Simulation summary

| crystal | symmetry | case | method | atomic volume [Å^3/atom] |
|---|---|---|---|---|
| SrCdSnGeO₆ | R3 | - | HSE06 hybrid DFT | 12.9 |
| Sn₂SeS₃ | R3̄m | biaxially strained by +1.2% in the (0001) plane | MACE-MPA-0 (machine-learned potential) | 25.3 |
| Sc₃Te₄ (scandium telluride) | R3m | - | rev-vdW-DF2 | 28.4 |
| RuPt₄NiSi₄ (ruthenium platinum nickel silicide) | Amm2 | +1% [100] uniaxial strain | DFT (PBEsol) | 14.1 |